optB88-vdW predicts that the point defect Ag_Ni in Hf2TiNi4Si4 in Immm, No. 71 (site fraction 1/12) (remark: doubtful: it includes the strain energy of another functional's geometry) has an energy of substitution of 2.24 eV.
DFT-HSE06 predicts that Na2CeCo3F12 in R-3m, No. 166 has a largest sphere-integrated Co moment magnitude of 2.60 Bohr magnetons.
DFT-r2SCAN gives NiPt12Zn3 in P4/mmm, No. 123 a formation energy from the elements of -0.30 eV per atom.
r²SCAN+U gives Na3CrF6 in P21/c, No. 14 a V_avg (vs. Li, lower cutoff 1.5 V) of 2.01 V, a specific capacity for lithium down to 1.5 V of 342 mAh/g and a volume change on Li uptake down to 1.5 V of 10 %.
r²SCAN+rVV10 shifted to the HSE06 gap gives TlIBr in I4/mmm a calculated absorption edge offset above Eg of 0.34 eV, a direct-transition absorption onset at α = 10 × 10⁴ cm⁻¹ of 2.84 eV, a 589 nm absorption coefficient due to k-conserving transitions of 0.00 per μm and a theoretical maximum power conversion efficiency of a 0.5 μm thick solar cell from direct absorption of 8.2 %.
v2-sregTM predicts that Zr2SiC in P63/mmc, No. 194 (lattice parameters set to Nb2SiC values) has an average DOS within approximately ±0.2 eV of the Fermi level of 0.377 states/eV per atom.
DFT-r2SCAN predicts that Y4As2PS in P2/m, No. 10 has an elastic tensor component C46 of 18.7 GPa.
DFT-r2SCAN gives SrDy2O4 in Pnma, No. 62 a shear modulus G of 69.3 GPa, an elastic modulus of 175 GPa, a Poisson coefficient of 0.26, a mass per unit volume of 7.76 g cm⁻³, a bulk modulus of 118 GPa and a universal anisotropy of 0.21.
DFT-r2SCAN gives κ-Al2O3 (at T = 600 K) a size of cubic forces relative to harmonic forces in per cent for classical thermal motion of 16, a four-phonon percentage of the total scattering rate of heat-carrying phonons of 16 and a coherence contribution to lattice thermal conductivity in percent of 35.
DFT-r2SCAN predicts that the Cs3Pb4CuF12(001) surface in P2/m, No. 10 (remark: from the mean of two faces 1.2 eV apart; a learned potential puts a cut that couldn't be used 0.08 J/m² lower) has a surface semilocal IP of 4.55 eV and a surface semilocal EA of 1.40 eV.
r²SCAN+rVV10 gives BaLa4Te5 in C2/m, No. 12 an elastic tensor component C11 of 74.2 GPa, an elastic tensor component C12 of 53.8 GPa, an elastic tensor component C13 of 34.4 GPa, an elastic tensor component C22 of 87.1 GPa, an elastic tensor component C23 of 20.9 GPa and an elastic tensor component C33 of 103 GPa.
r²SCAN+rVV10 predicts that LiBr (100)/NaCl (100) has an interface separation energy of 0.502 J m-2, a shortest interatomic distance across the interface of 2.60 Å and a potential step due to the interface dipole of 1.28 eV.
r²SCAN+U gives BaCoP2O7 in P-1, No. 2 (at T = 300 K) a median group velocity vg of the heat carriers in the most thermally resistive direction of 1.5 km s⁻¹ and a median relaxation time of heat-carrying phonons along the lowest-κ direction of 7.6 ps.
r²SCAN+U gives CoCO3 in Pnma, No. 62 an average spin moment per Co atom including induced moments of 3 Bohr magnetons.
DFT-r2SCAN gives Ca3GaN3 in P63/m a shear modulus G of 57.0 GPa, an elastic modulus of 140 GPa, a Poisson coefficient of 0.23, a mass per unit volume of 3.44 g cm⁻³, a bulk modulus of 87.5 GPa and a universal anisotropy of 0.01.
r²SCAN with spin–orbit coupling gives NaYSiS4 in P21 a spin splitting ΔEVB of 2 meV and a SOC-induced conduction-band spin splitting of 0.00 meV.